{"compound": "SrAg₆F₈", "space_group": "R-3", "method": "DFT-r2SCAN", "electron Frohlich coupling": 3.39, "electron polaron binding [meV]": 106, "electron polaron mass [m_e]": 1.3, "mean longitudinal polar phonon [meV]": 30}